Simulation summary

compound & symmetry & method & remark & result \\
\hline
NaCdAs & Pnma, no. 62 & WC & - & cell volume V 269.7 Å³; number of formula units Z 4 \\
NaVCl2F4 & C2/m, no. 12 & r²SCAN & - & unit-cell volume 331.8 Å³; number of atoms in the cell 16; volume per atom 20.74 Å³ \\
PdAu & R-3m & r²SCAN & - & volume of the conventional unit cell (hexagonal axes) 97.41 Å³; number of formula units Z 3 \\
LaPt2Al2 & I4/mmm, no. 139 & r²SCAN & - & unit cell volume 197.2 Å³; number of formula units Z 2 \\
LiGd2Ge2Si & Pnnm, no. 58 & PBE+U & - & unit cell volume (24 atoms) 504.7 Å³; volume per atom 21.03 Å³ \\
AgAuGa2O4 & P-6m2, no. 187 & MACE-MPA-0 (machine-learned potential) & - & unit cell volume 100.9 Å³; number of formula units Z 1 \\
ScRhBi & P-62m, no. 189 & r²SCAN & - & conventional cell volume (Z = 3) 181.8 Å³; volume per atom 20.20 Å³ \\
MgAu2SiS2Se2 & C2, no. 5 & HSE12s & doubtful: it relaxed to a cell whose proportions differ from the given one's by over 8% & unit cell volume (16 atoms) 391.5 Å³ \\
Ti3CuO & Cmcm, no. 63 & r²SCAN & - & cell volume V (20 atoms) 259.4 Å³; volume per atom 12.97 Å³ \\
LaAgOSe & I41md, no. 109 & GGA-PBEsol & - & unit cell volume (Z = 4) 312.3 Å³; volume per atom 19.52 Å³ \\
Ca2Co(BO3)2 & C2/m, no. 12 & r²SCAN+U & - & volume of the unit cell (22 atoms) 229.5 Å³ \\
ZrS (zirconium monosulfide) & P4/nmm, no. 129 & GGA-PBEsol & - & cell volume 69.16 Å³; number of formula units Z 2; volume per atom 17.29 Å³ \\
ZnIn4P4Se & R3m, no. 160 & HSE & - & conventional cell volume (hexagonal axes) 758.9 Å³; number of atoms in the cell 30 \\
bytízite (Cu3SbSe3) & - & PBE0 & - & unit cell volume 593.0 Å³; number of formula units Z 4 \\
CuCrF8 & I4/m, no. 87 & r²SCAN+U+rVV10 & - & volume of the unit cell (160 atoms) 2115 Å³ \\
DyCuNiGe2 & I-4m2 & GGA-PBEsol & - & conventional cell volume 160.3 Å³; number of formula units Z 2; volume per atom 16.03 Å³ \\
β′-molybdic anhydride & - & r²SCAN & - & unit cell volume (32 atoms) 428.8 Å³; volume per atom 13.40 Å³ \\
Rb3Mn2F9 & C2, no. 5 & r²SCAN+U+rVV10 & - & unit cell volume 421.1 Å³; number of atoms in the cell 28 \\
CrTiF8 & P-1, no. 2 & r²SCAN+U+rVV10 & - & conventional cell volume 240.0 Å³; number of atoms in the cell 20 \\
ordered In0.5Sc0.5N & P3m1, no. 156 & PET-OMAD-S (machine-learned potential) & - & unit cell volume (4 atoms) 59.07 Å³ \\
ordered Zr0.25Ti0.75N & Pm-3m, no. 221 & vdW-DF-C09 & - & cell volume 81.02 Å³; number of atoms in the cell 8 \\
diopside (CaMgSi2O6) & C2/c & HSE & - & cell volume (Z = 4) 442.8 Å³ \\
Cs2Rb3TlI6 & C2/m, no. 12 & r²SCAN+rVV10 & - & unit cell volume 1202 Å³; number of formula units Z 2 \\
Ta8AlGaGe2 & P422, no. 89 & MS-B86bl & - & cell volume V 200.1 Å³; number of atoms in the cell 12; volume per atom 16.68 Å³ \\
alpha-RbN3 & I4/mcm & DFT-LDA & - & unit cell volume (Z = 4) 267.9 Å³ \\
Cu2ScAlSe4 & I-42m, no. 121 & PET-OMat-S (machine-learned potential) & - & volume of the unit cell (Z = 2) 373.5 Å³ \\
RbAcRhO3 & C2/m & r²SCAN & - & unit cell volume (24 atoms) 424.1 Å³ \\
In3Sb2As & Cmc21 & MACE-MPA-0 (machine-learned potential) & - & volume of the unit cell (24 atoms) 811.9 Å³; volume per atom 33.83 Å³ \\
SnGeSSe3 & P3m1 & PBE+D3(BJ) & - & volume of the conventional unit cell 138.5 Å³; number of atoms in the cell 6 \\
NiNbO4 & I41md & r²SCAN & - & conventional cell volume (24 atoms) 254.4 Å³ \\
K3Fe2O4 & Fdd2, no. 43 & PBE+U & - & unit cell volume (72 atoms) 1209 Å³ \\
AgAu & P4/mmm, no. 123 & EAM (force field) & - & cell volume V 33.50 Å³; number of formula units Z 1; volume per atom 16.75 Å³ \\